DFT results

A dilute Cu impurity in HfW7 (Im-3m) was studied in r2SCAN meta-GGA, where its ΔH_sol(Cu) equals 1.52 eV, its solution energy of Cu referenced to its chemical potential at saturation equals 1.59 eV, its relaxation volume of the Cu solute equals -5.6 Å³ and its solution enthalpy difference (at saturation minus from the element) equals 0.07 eV.
A dilute Cu solute in ReOsB3 (P63mc) was studied in r2SCAN meta-GGA, where its ΔH_sol(Cu) equals 2.62 eV, its solution energy of Cu referenced to its chemical potential at saturation equals 2.62 eV, its relaxation volume of the Cu solute equals -0.7 Å³ and its solution enthalpy difference (at saturation minus from the element) equals 0.00 eV.
A dilute Cu impurity in Ti3W4C7 (P63/mmc) was studied in r2SCAN meta-GGA, where its ΔH_sol(Cu) equals 4.05 eV, its solution energy of Cu referenced to its chemical potential at saturation equals 4.05 eV, its relaxation volume of the Cu solute equals 0.0 Å³ and its solution enthalpy difference (at saturation minus from the element) equals 0.00 eV.